First-principles data

* BiGa5Sr5 (space group P-6m2, no. 187), neutral missing Sr atom (5-fold site), 33-atom cell: r2SCAN mean outward NN displacement Δr around the defect 0.004 angstrom, maximum atomic displacement in the host lattice 0.334 angstrom
* AgYZn4 (space group F-43m, no. 216): r2SCAN volume-normalized absorption cross section of a small nanosphere in water (400–700 nm) 16 μm²/μm³, volume-normalized absorption cross section of a small nanosphere in water (700–1350 nm) 4.2 μm²/μm³
* La5RhS4 (space group I4/mmm, no. 139): r2SCAN+rVV10 La 5d projected DOS at the Fermi level (states/eV per La atom) 0.85, La 4f projected DOS at the Fermi level (states/eV per La atom) 0.14, Rh 4d projected DOS at the Fermi level (states/eV per Rh atom) 0.24, S 3p projected DOS at the Fermi level (states/eV per S atom) 0.057
* Mg6Y2Zr (space group P6/mmm, no. 191): r2SCAN shear modulus μ 29.1 GPa, E 72.0 GPa, Poisson's ratio σ 0.24, calculated density 3.08 g/cm³, bulk modulus 45.0 GPa, universal elastic anisotropy (AU) 0.56